Computed values

## amorphous TiO2, As on Ti's site, mean over sites
HSE06 results
remark: this method failed its lab check; a learned potential made the glass
charge-state transition level (+1/0) referenced to the VBM: 3.62 eV
charge-state transition level (+1/0) under the CBM: 0.62 eV
charge-state transition level (0/-1) referenced to the VBM: 2.52 eV
charge-state transition level (0/-1) under the CBM: 1.72 eV
charge-state transition level (+1/-1) referenced to the VBM: 3.07 eV
charge-state transition level (+1/-1) under the CBM: 1.17 eV

## wurtzite ZnO, vacancy on the zinc sublattice next to a substitutional fluorine impurity at the oxygen site
HSE06 results
charge-state transition level (+1/0) referenced to the VBM: 0.36 eV
charge-state transition level (+1/0) under the CBM: 2.17 eV
charge-state transition level (0/-1) referenced to the VBM: 0.75 eV
charge-state transition level (0/-1) under the CBM: 1.78 eV

## thortveitite (Sc2Si2O7) in C2/m, Sc vacancy
HSE06 results
charge-state transition level (-2/-3) referenced to the VBM: 2.14 eV
charge-state transition level (-2/-3) under the CBM: 4.25 eV

## YWN3 in C2/c, substitutional oxygen impurity at the nitrogen site, Wyck. 8f, x/a = 0.13, y/b = 0.24, z/c = 0.15
r2SCAN with HSE06 band edges results
remark: further charges may be stable
charge-state transition level (+1/0) referenced to the VBM: 2.75 eV
charge-state transition level (+1/0) under the CBM: 0.63 eV

## ZrP2O7 in Pnnm, substitutional fluorine impurity at the oxygen site, 8h site at (0.2, 0.93, 0.27)
r2SCAN with HSE06 band edges results
remark: The perfect crystal gains by a distortion that a defect or a carrier set off in another calculation, so it is probably unstable at 0 K, and these numbers are for the undistorted form
charge-state transition level (+1/-1) referenced to the VBM: 4.00 eV
charge-state transition level (+1/-1) under the CBM: 2.07 eV

## MgZn2Te3 in Cc, tellurium antisite on the zinc site, 4a site at (0.0, 0.25, 0.5)
r2SCAN+rVV10 with HSE06 band edges results
charge-state transition level (+2/+1) referenced to the VBM: 0.20 eV
charge-state transition level (+2/+1) under the CBM: 2.39 eV
charge-state transition level (+1/0) referenced to the VBM: 0.65 eV
charge-state transition level (+1/0) under the CBM: 1.93 eV
charge-state transition level (0/-1) referenced to the VBM: 1.47 eV
charge-state transition level (0/-1) under the CBM: 1.11 eV

## Bi3ScO6 in R-3, vacancy on the oxygen sublattice, Wyck. 18f, x/a = 0.05, y/b = 0.2, z/c = 0.39
r2SCAN with HSE06 band edges results
remark: further charges may be stable
charge-state transition level (+2/0) referenced to the VBM: 2.08 eV
charge-state transition level (+2/0) under the CBM: 1.39 eV

## ordered Ge0.5Si0.5S2 in I-4, substitutional nitrogen impurity at the sulfur site
HSE06 results
charge-state transition level (+1/0) referenced to the VBM: 0.39 eV
charge-state transition level (+1/0) under the CBM: 3.19 eV
charge-state transition level (0/-1) referenced to the VBM: 1.17 eV
charge-state transition level (0/-1) under the CBM: 2.41 eV

## Cu2HfTe2S in C2/m, substitutional nitrogen impurity at the sulfur site
r2SCAN with HSE06 band edges results
charge-state transition level (0/-1) referenced to the VBM: 0.02 eV
charge-state transition level (0/-1) under the CBM: 0.38 eV

## C-type Sc2O3, substitutional magnesium impurity at the scandium site next to a substitutional aluminum impurity at the scandium site
PBE0 results
remark: the host may rearrange around Al_Sc–Mg_Sc(+1); the host may rearrange around Al_Sc–Mg_Sc(+2)
charge-state transition level (+2/+1) referenced to the VBM: 0.76 eV

## LaB3O6 in C2/c, substitutional germanium impurity at the boron site, Wyck. 8f, x/a = 0.23, y/b = 0.43, z/c = 0.08
HSE06 results
charge-state transition level (+1/-1) referenced to the VBM: 3.54 eV
charge-state transition level (+1/-1) under the CBM: 3.85 eV
charge-state transition level (-1/-3) referenced to the VBM: 6.21 eV
charge-state transition level (-1/-3) under the CBM: 1.18 eV

## Ag2Ga2TeSe3 in C2, Ga vacancy
HSE06 results
charge-state transition level (+3/+2) referenced to the VBM: 0.04 eV
charge-state transition level (+3/+2) under the CBM: 1.33 eV
charge-state transition level (0/-1) referenced to the VBM: 0.49 eV
charge-state transition level (0/-1) under the CBM: 0.88 eV
charge-state transition level (-1/-2) referenced to the VBM: 0.64 eV
charge-state transition level (-1/-2) under the CBM: 0.73 eV

## 6H-SiC, vacancy on the silicon sublattice, Wyckoff position 2b at (1/3, 2/3, 0.17)
HSE06 results
charge-state transition level (+2/+1) referenced to the VBM: 1.43 eV
charge-state transition level (+2/+1) under the CBM: 1.49 eV

## GaAl3N4 in Pm, N vacancy, site 1a at 0.88 0 0.34
HSE06 results
remark: further charges may be stable
charge-state transition level (+3/+2) referenced to the VBM: 0.68 eV
charge-state transition level (+3/+2) under the CBM: 4.25 eV
charge-state transition level (+2/+1) referenced to the VBM: 0.75 eV
charge-state transition level (+2/+1) under the CBM: 4.18 eV
charge-state transition level (+1/0) referenced to the VBM: 3.94 eV
charge-state transition level (+1/0) under the CBM: 0.99 eV

## MgCdO2 in R-3m, Al on Mg's site
HSE06 results
charge-state transition level (+1/0) referenced to the VBM: 2.92 eV
charge-state transition level (+1/0) under the CBM: 0.02 eV

## β-Li3PO4 in Pmn2_1, vacancy on the lithium sublattice, 2a site at (0, 0.16, 0)
r2SCAN with HSE06 band edges results
remark: further charges may be stable
charge-state transition level (0/-1) referenced to the VBM: 2.13 eV
charge-state transition level (0/-1) under the CBM: 5.88 eV

## Al2BiSb in I-42d, vacancy on the aluminum sublattice
r2SCAN+rVV10 with HSE06 band edges results
remark: further charges may be stable
charge-state transition level (-1/-2) referenced to the VBM: 0.41 eV
charge-state transition level (-1/-2) under the CBM: 0.85 eV
charge-state transition level (-2/-3) referenced to the VBM: 0.73 eV
charge-state transition level (-2/-3) under the CBM: 0.54 eV

## Ag2Ta4O11 in R-3c, substitutional nitrogen impurity at the oxygen site, Wyck. 36f, x/a = 0.03, y/b = 0.28, z/c = 0.53
HSE06 results
charge-state transition level (+1/0) referenced to the VBM: 1.23 eV
charge-state transition level (+1/0) under the CBM: 2.90 eV

## TiSn3O8 in Immm, vacancy on the tin sublattice, Wyckoff 4f, x = 0.25, y = 0.5, z = 0
HSE06 results
charge-state transition level (+1/0) referenced to the VBM: 1.35 eV
charge-state transition level (+1/0) under the CBM: 2.44 eV
charge-state transition level (0/-1) referenced to the VBM: 1.40 eV
charge-state transition level (0/-1) under the CBM: 2.38 eV

## KScO2 in R-3m, O vacancy
r2SCAN with HSE06 band edges results
remark: further charges may be stable
charge-state transition level (+2/+1) referenced to the VBM: 2.77 eV
charge-state transition level (+2/+1) under the CBM: 2.60 eV
charge-state transition level (+1/0) referenced to the VBM: 4.18 eV
charge-state transition level (+1/0) under the CBM: 1.18 eV

## Cu2Al2TeSe3 in C2, vacancy on the copper sublattice
DD-RSH-CAM results
charge-state transition level (0/-1) referenced to the VBM: 0.08 eV
charge-state transition level (0/-1) under the CBM: 2.62 eV

## AgInGeTe4 in I-4, vacancy on the tellurium sublattice
HSE06 results
charge-state transition level (+2/0) referenced to the VBM: 0.18 eV
charge-state transition level (+2/0) under the CBM: 1.17 eV
charge-state transition level (0/-1) referenced to the VBM: 0.88 eV
charge-state transition level (0/-1) under the CBM: 0.47 eV
charge-state transition level (-1/-2) referenced to the VBM: 1.00 eV
charge-state transition level (-1/-2) under the CBM: 0.35 eV

## ScInO3 in R-3, indium self-interstitial
DD-RSH-CAM results
charge-state transition level (+3/+1) referenced to the VBM: 4.84 eV
charge-state transition level (+3/+1) under the CBM: 1.08 eV

## α-Al2O3 in R-3c, N on O's site next to a vacancy of O
HSE06 results
charge-state transition level (+4/+3) referenced to the VBM: 0.71 eV
charge-state transition level (+4/+3) under the CBM: 7.39 eV
charge-state transition level (+3/+2) referenced to the VBM: 1.02 eV
charge-state transition level (+3/+2) under the CBM: 7.09 eV
charge-state transition level (+2/+1) referenced to the VBM: 1.89 eV
charge-state transition level (+2/+1) under the CBM: 6.21 eV